r2SCAN meta-GGA run on ZnBeGe₂N₄ (Pc) finished: conventional cell volume (Z = 2) = 164.6 Å³
r2SCAN meta-GGA run on TlOsO3 (R-3) finished: conventional cell volume (hexagonal axes, 30 atoms) = 517.8 Å³
r2SCAN meta-GGA run on LiLa(CO₃)₂ (C2/c) finished: conventional cell volume = 452.8 Å³, number of atoms in the cell = 40
DFT (PBEsol) run on ScGeNO2 (Imma) finished: conventional cell volume (Z = 4) = 200.6 Å³